Computed values

## cristobalite-type BPO4, substitutional C on the O site (C_O)
r2SCAN with HSE06 band edges results
transition level above valence band (+2/+1): 2.13 eV
transition level below conduction band (+2/+1): 7.38 eV
transition level above valence band (+1/0): 2.96 eV
transition level below conduction band (+1/0): 6.56 eV
transition level above valence band (0/-1): 5.45 eV
transition level below conduction band (0/-1): 4.07 eV

## KCu4AsS4 (P21), Cu vacancy, site 2a at 0.13 0.49 0.39
r2SCAN with HSE06 band edges results
transition level above valence band (0/-1): 0.13 eV
transition level below conduction band (0/-1): 2.12 eV

## TiO2-II (Pbcn), substitutional S on the O site (S_O)
HSE06 hybrid DFT results
remark: further charges may be stable
transition level above valence band (+4/0): 2.57 eV
transition level below conduction band (+4/0): 1.62 eV

## bixbyite In2O3, substitutional Sn on the In site (Sn_In), site 8a at 0 0 0
HSE06 hybrid DFT results
remark: further charges may be stable
transition level above valence band (+1/0): 2.57 eV
transition level below conduction band (+1/0): 0.03 eV

## 4H-SiC (P63mc), Mg-O pair (Mg_Si–O_C)
HSE06 hybrid DFT results
transition level above valence band (+1/0): 0.31 eV
transition level below conduction band (+1/0): 2.83 eV
transition level above valence band (0/-1): 3.04 eV
transition level below conduction band (0/-1): 0.10 eV

## La2Zr2O7 (C2/m), substitutional Al on the Zr site (Al_Zr)
r2SCAN with HSE06 band edges results
remark: further charges may be stable
transition level above valence band (+2/+1): 0.83 eV
transition level below conduction band (+2/+1): 4.81 eV

## BaZn3V2O8(OH)2 (R-3m), Mo on V's site
HSE06 hybrid DFT results
remark: By its imaginary polar vibration the perfect crystal would distort at 0 K, and these numbers are for the undistorted form
transition level above valence band (+1/0): 3.79 eV
transition level below conduction band (+1/0): 0.86 eV

## a-Al2SiO5, O self-interstitial (O_i), mean over sites
r2SCAN meta-GGA results
remark: the same calculation in HSE06 failed its lab check; a learned potential made the glass
transition level above valence band (+1/0): 0.16 eV
transition level above valence band (0/-1): 1.39 eV
transition level above valence band (-1/-2): 1.21 eV
transition level above valence band (0/-2): 1.30 eV

## alpha-quartz SiO2 (P3221), vacancy-H pair (V_Si–H_i)
PBE0 results
remark: v_Si–H_i(-3) may not be converged
transition level above valence band (-2/-3): 4.93 eV

## ZrMo2O8 (C2/m), Mo self-interstitial (Mo_i)
HSE06 hybrid DFT results
transition level above valence band (+6/+5): 1.05 eV
transition level below conduction band (+6/+5): 3.38 eV
transition level above valence band (+5/+4): 2.24 eV
transition level below conduction band (+5/+4): 2.18 eV
transition level above valence band (+4/+3): 2.61 eV
transition level below conduction band (+4/+3): 1.82 eV

## Sr3Ga4O9 (P-1), Sr-on-Ga antisite (Sr_Ga), site 2i at 0.25 0.75 0.44
HSE06 hybrid DFT results
transition level above valence band (0/-1): 1.98 eV
transition level below conduction band (0/-1): 2.71 eV

## SrHfO3 (Pnma), substitutional F on the O site (F_O), site 4c at 0.48 0.25 0.57
HSE06 hybrid DFT results
transition level above valence band (+1/0): 5.85 eV
transition level below conduction band (+1/0): 0.01 eV

## BN (F-43m), vacancy-H pair (V_B–H_i)
HSE06 hybrid DFT results
transition level above valence band (+1/0): 0.35 eV
transition level below conduction band (+1/0): 5.44 eV
transition level above valence band (0/-1): 1.91 eV
transition level below conduction band (0/-1): 3.88 eV
transition level above valence band (-1/-2): 2.56 eV
transition level below conduction band (-1/-2): 3.24 eV

## RbTmO2 (R-3m), H interstitial defect (H_i)
r2SCAN with HSE06 band edges results
remark: 4f levels left out
transition level above valence band (+1/-1): 3.62 eV
transition level below conduction band (+1/-1): 1.54 eV

## ordered Ge0.3125Si0.6875 (Cm), substitutional B on the Ge site (B_Ge), site 2a at 0.53 0 0.61
r2SCAN with HSE06 band edges results
transition level above valence band (0/-1): 0.02 eV
transition level below conduction band (0/-1): 1.03 eV

## GaZn2AgO4 (I-42m), Ag-site Tb
HSE06 hybrid DFT results
remark: further charges may be stable; 4f levels left out
transition level above valence band (+2/+1): 1.53 eV
transition level below conduction band (+2/+1): 0.11 eV
transition level above valence band (+1/0): 1.62 eV
transition level below conduction band (+1/0): 0.03 eV